Computed values

r2SCAN+U+rVV10 predicts that CrI2·2H2O in C2/m has an E_hull of 12 meV/atom, a density of 3.73 g cm⁻³ and a formation energy per atom including spin-orbit coupling of -0.927 eV/atom.

PBEsol predicts that Al1 Mo1 N2 Ti2 in Imm2, no. 44 (at p = 12 GPa) has a cell volume per atom of 11.2 Å³/atom.

HSE06 gives C2 Mo2 Zr1 in Immm, no. 71 a formation energy per atom of -0.43 eV/atom.

r2SCAN+rVV10 gives Ba1 O10 in P4/mcc, no. 124 an average QTAIM charge of Ba of 1.72 e and an average QTAIM charge of O of -0.17 e.

r2SCAN gives beta-zirconium(IV) molybdate (evaluated at temperature T = 600 K) a percentage ratio of third-order to harmonic forces under classical thermal sampling of 19, a four-phonon percentage of the total scattering rate of heat-carrying phonons of 32 and a percentage of κ_lat carried by phonon coherences of 47.

r2SCAN gives the (10-10) surface of CrTc2C2 in P63/mmc (no spin) a surface energy σ of 3.30 J/m².

r2SCAN predicts that Au3 Mg6 Rh1 in P2₁/m, no. 11 has an orbital-resolved DOS at EF for Rh 4d (eV⁻¹ per Rh atom) of 0.38 and an orbital-resolved DOS at EF for Au 5d (eV⁻¹ per Au atom) of 0.041.

HSE06 gives C₁₈H₁₆F₄N₂ in P-1, no. 2 a theoretical energy gap of 4.18 eV.

r2SCAN gives Ga3 La2 Mg1 Ni4 in P-4m2, no. 115 an average QTAIM charge of La of 1.47 e, an average QTAIM charge of Mg of 1.45 e, an average QTAIM charge of Ni of -0.87 e and an average QTAIM charge of Ga of -0.31 e.

r2SCAN gives Gd3Ni13B2 in P6/mmm a rigidity modulus of 79.9 GPa, a Young's modulus of elasticity of 207 GPa, a transverse contraction ratio of 0.29, a density of 9.17 g cm⁻³, a bulk modulus of 167 GPa and a universal anisotropy index A^U of 0.04.

PBEsol gives Pb2 S1 Sn1 Sr1 Te3 in Pm, no. 6 (+2% strain applied along the [100] axis) a strain energy of 1.338 meV/atom and a uniaxial stress σ (positive in tension) of 0.681 GPa.

r2SCAN predicts that CaNiCu in Imma has an a-axis resistivity at 300 K of 14 μΩ·cm, a b-axis resistivity at 300 K of 18 μΩ·cm and a ρ (I ∥ c) at 300 K of 14 μΩ·cm.